formula	space group	system	method	remark	result
OTeTh	P4/nmm, no. 129	T = 600 K	r2SCAN+rVV10	-	lattice thermal conductivity κ_L of an individual 100 nm crystallite along the a axis 2.8 W/(m·K); κ_L along b in a single 100 nm grain 2.8 W/(m·K); κ_L along c in a single 100 nm grain 1.0 W/(m·K)
F5Nb2	Im-3m, no. 229	neutral v_{F} (site 2 of 2), Nb-rich limit, 42-atom supercell	DFT-PBEsol	-	E_form 2.0 eV
Cr2Mo3V2	C2/m, no. 12	-	DFT-r2SCAN	-	DOS at the Fermi level 0.38 per eV per atom
chernovite-(Y) (AsO4Y)	-	-	a search for hops corrected in HSE06 (with a learned potential, which alone relaxed some or all structures)	-	lowest barrier to long-range interstitial Cu migration with the HSE06 hybrid functional 0.031 eV
Ge8Pd21	I41/a, no. 88	-	DFT-r2SCAN	-	elastic tensor component C16 12.4 GPa
Sb(0001)/1L-WSe2 contact	-	-	r2SCAN+rVV10 with HSE06 band edges	this method failed a lab check: a barrier's change between two contacts, against spectra	Schottky barrier Φ_n 0.627 eV; Schottky barrier Φ_p 1.12 eV
rhombohedral BaBiO3	R-3, no. 148	+2.25% [1-100]/[0001] shear strain	DFT-PBEsol	doubtful: the cells may differ in a second way, such as a distortion that only some of them made, so their differences needn't come from the stated change	strain energy -0.376 meV per atom; stress in shear 0.703 GPa
Fe2InNb	Fm-3m, no. 225	-	DFT-PBEsol	-	minimum optical phonon frequency ω_min at the Γ point (imaginary modes negative) 190.9 1/cm